r2SCAN gives Ta3TiN6 (C2/m) a unit cell volume of 472.8 Å³ and a number of atoms in the cell of 40.